Simulation summary

With r²SCAN, we obtain for Ag5Sb3 (Cmmm, no. 65) a real part of the dielectric function at 633 nm of -14 and an imaginary dielectric function ε2(633 nm) of 19. Calculations on Zr3Ni4Si4 (Immm, no. 71) with r²SCAN yield a real part of the dielectric function at 633 nm of 4.1 and an imaginary dielectric function ε2(633 nm) of 20. Calculations on Sr2Pd2Ge (Fdd2, no. 43) with r²SCAN yield a real part of the dielectric function at 633 nm of -4.7 and an imaginary dielectric function ε2(633 nm) of 15. With r²SCAN, we obtain for V3Co3Ga2 (Pn-3m, no. 224) a real part of the dielectric function at 633 nm of 13 and an imaginary dielectric function ε2(633 nm) of 45.